Simulation summary

HSE06 predicts that orthorhombic Ti-Au-Zn-Sn compound TiAuZnSn (Pmmm) has a unit cell volume (4 atoms) of 69.91 Å³. r²SCAN predicts that tetragonal La-Ag-Al compound LaAg₄Al₂ (I4/mmm) has a unit cell volume of 269.9 Å³ and a number of atoms in the cell of 14. SevenNet-l3i5+D3(BJ) (machine-learned potential) predicts that SiCl4 (I-42m) has a unit cell volume of 293.6 Å³ and a number of atoms in the cell of 10. HSE06 gives monoclinic zirconium molybdenum oxide ZrMoO₅ (C2/c) a unit cell volume of 488.6 Å³ and a number of formula units Z of 4. PBEsol predicts that orthorhombic ordered Ge₀.₂₅Sn₀.₆₂₅Si₀.₁₂₅ (Cmm2) has a unit cell volume of 501.9 Å³ and a number of atoms in the cell of 16. r2SCAN+SOC predicts that Ta3MoGa2C2 (P3m1) has a unit cell volume (Z = 1) of 111.6 Å³ and a volume per atom of 13.95 Å³. HSE06 gives trigonal magnesium tin arsenide Mg₂SnAs₂ (P3̄m1) a unit cell volume (Z = 1) of 118.6 Å³ and a volume per atom of 23.72 Å³. PET-OMat-S (machine-learned potential) gives monoclinic W₄VGe₃Si₇ (Cm) a unit cell volume (Z = 2) of 421.4 Å³. PBEsol gives tetragonal Ru-Rh-Ni-Al compound RuRhNiAl₃ (P4mm) a unit cell volume (6 atoms) of 76.30 Å³. r²SCAN predicts that Mg2TiB4F (R-3m) has a unit cell volume (hexagonal axes) of 236.2 Å³, a number of formula units Z of 3 and a volume per atom of 9.840 Å³. PBEsol predicts that monoclinic Hf-Pd-Au compound HfPd₂Au₆ (C2/m) has a unit cell volume of 300.1 Å³ and a number of formula units Z of 2. r²SCAN predicts that cubic zirconium ruthenium osmium silicide Zr₂Ru₃OsSi₂ (Pn3̄m) has a unit cell volume of 237.1 Å³, a number of formula units Z of 2 and a volume per atom of 14.82 Å³. r²SCAN predicts that tetragonal Cr-Ga compound Cr₃Ga (P4/mmm) has a unit cell volume (4 atoms) of 54.32 Å³. r2SCAN+D4 predicts that orthorhombic AlLiSi₂O₆ (C222) has a unit cell volume of 261.8 Å³, a number of formula units Z of 2 and a volume per atom of 13.09 Å³. WC gives MgO (R-3m) a unit cell volume (hexagonal axes) of 462.8 Å³, a number of atoms in the cell of 48 and a volume per atom of 9.642 Å³. PBEsol gives triclinic GaScZnSe₃Te (P1) a unit cell volume of 189.6 Å³ and a number of atoms in the cell of 7. r2SCAN+rVV10 gives Ba2TeS (R-3m) a unit cell volume (hexagonal axes, 12 atoms) of 450.6 Å³ and a volume per atom of 37.55 Å³. r2SCAN+rVV10 predicts that trigonal cesium mercury scandium bromide CsHgScBr₆ (P312) has a unit cell volume (9 atoms) of 344.7 Å³. LDA gives tetragonal GeSi₃ (P4̄m2) a unit cell volume of 80.25 Å³, a number of formula units Z of 1 and a volume per atom of 20.06 Å³. rev-vdW-DF2 predicts that orthorhombic Sr-Ir-Sn compound SrIrSn₂ (Cmcm) has a unit cell volume (Z = 4) of 386.2 Å³ and a volume per atom of 24.14 Å³. HISS predicts that trigonal Au-Cd-In compound Au₉CdIn₂ (P3̄m1) has a unit cell volume of 218.4 Å³ and a number of formula units Z of 1. r2SCAN+rVV10 predicts that triclinic WMnSiS₆ (P1) has a unit cell volume (Z = 2) of 329.0 Å³ and a volume per atom of 18.28 Å³. PET-OMat-S (machine-learned potential) gives orthorhombic ordered Sn₀.₂₅Ge₀.₇₅Se₀.₇₅Te₀.₂₅ (Amm2) a unit cell volume of 412.0 Å³ and a number of atoms in the cell of 16. r²SCAN gives tetragonal Ir₂YB₂C (I4/mmm) a unit cell volume of 150.0 Å³ and a number of formula units Z of 2. r²SCAN predicts that cubic manganese aluminum carbide Mn₃AlC (Pm3̄m) has a unit cell volume of 62.00 Å³ and a number of formula units Z of 1. r2SCAN+U gives triclinic sodium calcium iron oxide Na₃CaFeO₄ (P1̄) a unit cell volume (18 atoms) of 250.2 Å³. r²SCAN gives Ti5V4C6 (P21/m) a unit cell volume of 338.4 Å³ and a number of formula units Z of 2. PBEsol gives tetragonal barium gold gallium silicide BaAuGa₂Si (I4mm) a unit cell volume of 212.9 Å³ and a number of formula units Z of 2. HSE06 gives trigonal cobalt platinum palladium silicide CoPtPd₂Si₅ (P3m1) a unit cell volume (9 atoms) of 135.7 Å³ and a volume per atom of 15.08 Å³. r²SCAN predicts that orthorhombic Nb-Ni-Cd-Sn compound Nb₂Ni₃CdSn₃ (C222) has a unit cell volume of 655.6 Å³ and a number of formula units Z of 4. HSE06 gives rhombohedral BiCaSbB₂O₇ (R3) a unit cell volume (hexagonal axes, 36 atoms) of 454.6 Å³. LDA gives rhombohedral Mn-Fe compound MnFe (R3̄m) a unit cell volume (hexagonal axes) of 61.94 Å³ and a number of atoms in the cell of 6.